compound & symmetry & theory & result \\
\hline
ThFe4Al8 & I4/mmm & r²SCAN & unit cell volume (26 atoms) 391.6 Å³ \\
CaGaAl & P4/nmm & r²SCAN & unit cell volume 132.5 Å³; number of atoms in the cell 6 \\
ordered CdSe0.5Te0.5 & P-4m2, No. 115 & rSCAN & unit cell volume (4 atoms) 127.1 Å³; volume per atom 31.79 Å³ \\
InPS4 & I-4, No. 82 & vdW-DF-cx & unit cell volume 285.2 Å³; number of atoms in the cell 12; volume per atom 23.77 Å³ \\
Zr4B2SnGe & P-6m2 & HSEsol & unit cell volume 144.3 Å³; number of formula units Z 1 \\
LaScO3 & C2/m, No. 12 & MACE-MPA-0 (machine-learned potential) & unit cell volume 286.2 Å³; number of atoms in the cell 20 \\
FePtInO5 & Cc, No. 9 & r2SCAN+U & unit cell volume 353.6 Å³; number of atoms in the cell 32; volume per atom 11.05 Å³ \\
Pd5Ag2Au & Cmmm, No. 65 & GGA-PBEsol & unit cell volume (16 atoms) 244.8 Å³; volume per atom 15.30 Å³ \\
BaCaZrNbO6 & F-43m, No. 216 & SevenNet-l3i5 (machine-learned potential) & unit cell volume (40 atoms) 574.9 Å³; volume per atom 14.37 Å³ \\
RbNa2NpI6 & R3, No. 146 & r2SCAN+rVV10 & unit cell volume (hexagonal axes, 30 atoms) 1272 Å³ \\
Ge2O3H2 & R-3, No. 148 & rev-vdW-DF2 & unit cell volume (hexagonal axes, 84 atoms) 1138 Å³ \\
AlGa2N3 & Imm2 & GGA-PBEsol & unit cell volume (Z = 2) 132.7 Å³ \\
Ti2AsSe6 & C2/m, No. 12 & r2SCAN+rVV10 & unit cell volume 415.4 Å³; number of formula units Z 2 \\
SnSi2 & Fm-3m & MACE-MPA-0 (machine-learned potential) & unit cell volume (12 atoms) 269.0 Å³ \\
ordered Cd0.5Hg0.5Te & P3m1, No. 156 & Stillinger-Weber (force field) & unit cell volume 135.4 Å³; number of atoms in the cell 4 \\
YPbPI2 & P-6m2, No. 187 & r2SCAN+rVV10 & unit cell volume 214.6 Å³; number of formula units Z 1 \\
Ti2ReB2 & P4/mbm, No. 127 & r²SCAN & unit cell volume 111.2 Å³; number of formula units Z 2; volume per atom 11.12 Å³ \\
RbNaTlBi & R3m, No. 160 & r²SCAN & unit cell volume (hexagonal axes, Z = 3) 468.5 Å³ \\
Sc4HfN4 & R-3m, No. 166 & GGA-PBEsol & unit cell volume (hexagonal axes) 341.9 Å³; number of formula units Z 3 \\
ZrTa2C3 & I4/mmm, No. 139 & PET-OMat-S (machine-learned potential) & unit cell volume (12 atoms) 141.1 Å³ \\
C20O2I2F8 & P21/c, No. 14 & r2SCAN+rVV10 & unit cell volume 811.5 Å³; number of formula units Z 2 \\
YBiSc2(BO3)4 & P-1, No. 2 & r²SCAN & unit cell volume (20 atoms) 223.2 Å³; volume per atom 11.16 Å³ \\
CuAuSn & P4/nmm, No. 129 & PET-OMat-S (machine-learned potential) & unit cell volume 119.7 Å³; number of atoms in the cell 6; volume per atom 19.94 Å³ \\
YFe2Co3 & Cmmm, No. 65 & r²SCAN & unit cell volume 172.2 Å³; number of formula units Z 2; volume per atom 14.35 Å³ \\